Compound  Space group  System  Functional  Remark  Result
glassy (Ta2O5)0.449(SiO2)0.551  -  -  r2SCAN+rVV10  a learned potential made the glass  density ρ 5.61 g/cc
C14H14Br2NbO4  C2/c, monoclinic  -  r2SCAN+rVV10 shifted to the HSE06 gap  -  refractive index in the long-wavelength limit 1.86; high-frequency dielectric constant ε_∞ 3.45; refractive index at 589 nm 2.01; Δn (long-wavelength limit) 0.058; birefringence (λ = 589 nm) 0.162; photon energy hν at the 1 per micron onset of direct absorption 2.12 eV
sanguite (KCuCl3)  -  -  r²SCAN  -  rms displacement of Cl along the a axis at 298 K 0.175 Å; rms displacement of Cl along the b axis at 298 K 0.139 Å; u_rms of Cl along c at 298 K 0.167 Å
La12Co6Au  Im-3, cubic  -  r²SCAN  -  number of interstitial electrons per formula unit 0.57
CaCo2Si  R-3m  -  r²SCAN  -  optical reflectivity R at 450 nm 45 %; optical reflectivity R at 550 nm 46 %; optical reflectivity R at 633 nm 52 %; optical reflectivity R at 650 nm 52 %
Zr6AuBi2  P-62m  -  r²SCAN  -  NN Zr–Au separation 2.75 Å; NN Zr–Bi separation 3.03 Å
NbS2BrCl  P-1  -  r2SCAN+rVV10 shifted to the HSE06 gap  -  refractive index in the long-wavelength limit 2.44; high-frequency dielectric constant ε_∞ 5.97; refractive index at 589 nm 2.60; Δn (long-wavelength limit) 0.218; birefringence (λ = 589 nm) 0.312; photon energy hν at the 1 per micron onset of direct absorption 2.67 eV
Ba3CoTa2O9  P-3m1  at 300 K  r2SCAN+U  -  a-axis lattice thermal conductivity 5.8 W/m·K; lattice thermal conductivity κ_l in the b direction 5.8 W/m·K; lattice thermal conductivity κ_l in the c direction 4.9 W/m·K
Nb2TaSiGe5  C2  +2.4% biaxial strain in the (001) plane, other dimensions held  HSE03+SOC  -  electronic density of states near the Fermi level (within about 0.2 eV) 0.337 states/eV per atom
NiSnO3  R-3  start: HSE06  G₀W₀@HSE06  -  bandgap from single-shot GW on top of HSE06 4.08 eV; smallest same-spin direct gap from G0W0 on top of HSE06 4.15 eV; spin splitting of the conduction band edge (HSE06+G0W0) 0.00 eV; energy separation between spin-up and spin-down valence band maxima from one-shot GW on HSE06 0.00 eV
cubic Sc2O3  Ia-3, cubic  Ta_i center  r2SCAN with HSE06 band edges  -  unpaired-spin count for q = +5 0.00; unpaired-spin count for q = +4 1; unpaired-spin count for q = +3 2; unpaired-spin count for q = +2 3; unpaired-spin count for q = +1 0.00; unpaired-spin count for q = 0 1
γ-LiV2O5  -  -  r2SCAN+U  -  net spin moment 0.0 μ_B/atom
WGe2  I4/mmm, tetragonal  -  PBEsol + spin-orbit coupling  -  superconducting pairing gap 0.045 meV; London magnetic penetration depth 69 nm; coherence length 1400 nm; γ (with electron-phonon mass enhancement) 3.6 mJ/(K² mol of formula units); N_↑(E_F) + N_↓(E_F) 0.36 per eV per atom; plasma frequency 3.4 eV
SrCaSn  Pnma  Sb on Sn's site, in the growth that favours it most  r2SCAN with HSE06 band edges  -  defect formation energy with E_F halfway between the VBM and CBM -0.10 eV
Ga2AlInAs3Sb  Cm, monoclinic  -1% biaxial strain in the (100) plane  HSE  -  calculated bandgap energy 1.1 eV
glassy Si0.93Ti0.07O1.381N0.413  -  -  HSE  a learned potential made the glass  calculated bandgap with tail states 3.224 eV
Sr4BiS2  Cmcm, orthorhombic  -  r2SCAN+rVV10  -  net spin moment 0.0 μ_B/atom
SiC (111)B (F-43m) deposited on Sc2O2S (0001) (P63/mmc)  -  -  r2SCAN+rVV10 with HSE06 band edges  -  valence band discontinuity ΔE_v (positive if higher in SiC) 1.83 eV; conduction band discontinuity ΔE_c (positive if higher in SiC) 0.81 eV
ZnBeSe2  P3m1  -  r²SCAN  -  NN Be–Se separation 2.23 Å; NN Zn–Se separation 2.40 Å
Pt3SeS3Te2  P3m1, trigonal  -2.4% biaxial strain in the (0001) plane  r2SCAN+D3(BJ)  -  lowest zone-center optical phonon frequency (negative if imaginary) 18.94 cm-1
BaCuPuO5  C2/c, monoclinic  -  r2SCAN+U  -  mean Bader basin volume V_Bader of Ba 23.9 Å^3; mean Bader basin volume V_Bader of Cu 12.1 Å^3; mean Bader basin volume V_Bader of Pu 13.9 Å^3; mean Bader basin volume V_Bader of O 14.7 Å^3
SrAl4O7  C2/c  at 300 K  r²SCAN  -  third-order anharmonic force in classically sampled thermal configurations as a percent of the harmonic force 14; 100 × τ_4ph⁻¹/τ_total⁻¹ for heat-carrying modes 6; coherence contribution to lattice thermal conductivity in percent 7
MgNiP2O7  C2, monoclinic  -  PBEsol+U  signs depend on the cell's orientation  piezoelectric modulus e34 0.29 C m⁻²; piezoelectric modulus e36 0.16 C m⁻²
Fe3Co2  P4/mmm  -  r²SCAN  -  DOS at E_F 0.34 per eV per atom
V2Se  C2/m, monoclinic  -  r²SCAN  -  E_f -0.6 eV atom⁻¹
V2Sn2S5Se3  Pm, monoclinic  Cl_Se center (site 2 of 3), 1 in 6  r²SCAN  doubtful: it includes the strain energy of another functional's geometry  energy of substitution -1.6 eV
glassy Ge28Se39S33  -  -  r2SCAN+rVV10  a learned potential made the glass  density ρ 3.43 g/cc
I-42d AgGaSe2(101) on I-42d CdSnP2(101)  -  -  r2SCAN+rVV10 with HSE06 band edges  this method missed its lab check  valence band discontinuity ΔE_v (positive if higher in AgGaSe2) -0.13 eV; conduction band discontinuity ΔE_c (positive if higher in AgGaSe2) 0.06 eV
NaDySe2  R-3m, rhombohedral  Zr_Dy center, in the growth that favours it most  r2SCAN+rVV10 with HSE06 band edges  further charges may be stable  defect formation energy with E_F halfway between the VBM and CBM -0.31 eV
FeOCl  Pmmn  at 300 K  r2SCAN+U+rVV10  -  third-order anharmonic force in classically sampled thermal configurations as a percent of the harmonic force 16; 100 × τ_4ph⁻¹/τ_total⁻¹ for heat-carrying modes 15; coherence contribution to lattice thermal conductivity in percent 1
GaAl3P3Sb  R3m  -  r²SCAN  -  hole effective mass (harmonic mean over directions) 0.276 mₑ
C2/m Al2O3(100) on Cmc21 SrBi2Ta2O9(100)  -  -  r2SCAN+rVV10 with HSE06 band edges  -  valence band discontinuity ΔE_v (positive if higher in Al2O3) 0.26 eV; conduction band discontinuity ΔE_c (positive if higher in Al2O3) 3.17 eV